According to r2SCAN+rVV10, CsAs (#19) has a calculated Eg of 0.81 eV.

At the r2SCAN+U level, CoMgLa2O6 (#14) shows a calculated Eg of 1.87 eV.

At the HSE06+D3 level, SrNaSb (#62) shows a calculated Eg of 1.62 eV.

At the HSE06@PBE level, HgCdS2 (P3m1) (on the lattice of HgZnS2) shows a calculated Eg of 1.38 eV.

According to PBEsol, a free-standing 2D crystal of GaInS2 (#160) (number of layers: 2) has a calculated Eg of 1.38 eV.

According to GW (G0W0@PBE), 2H delafossite copper indium oxide (P = 8 GPa) has a calculated Eg of 1.72 eV.

At the HSE06 level, diamond (carbon) shows a calculated Eg of 5.35 eV. Measurements on C (Fd-3m) find a band gap of 5.4 eV (diamond, 0 K).

According to r2SCAN, MoNbSeS2 (#2) has a calculated Eg of 0.00 eV.